Q: What does DFT (r2SCAN) give for ordered Mg0.25Zn0.75Se0.75Te0.25 (space group Amm2, No. 38) (+3% biaxial (001) strain at constant perpendicular cell length)?
A: The lowest zone-center optical phonon frequency (negative if imaginary) is 54.75 cm⁻¹, the ⟨ε_∞⟩ is 6.223 and the direction-averaged n(0) is 2.495.

Q: What does r2SCAN+rVV10 give for Ba2GeP2 (space group P21/c, No. 14)?
A: The formation enthalpy is -1.1 eV atom⁻¹.

Q: What does DFT (r2SCAN) give for a Zr5Cd3(103) slab (space group P4/mmm, No. 123)?
A: The surface formation energy is 1.6 J m-2.

Task: estimate the DFT (r2SCAN) result for HoHO (space group F-43m, No. 216).
Answer: Raman shift Δν̃ of the most intense peak 1119 cm⁻¹ and mean ε_∞ 4.43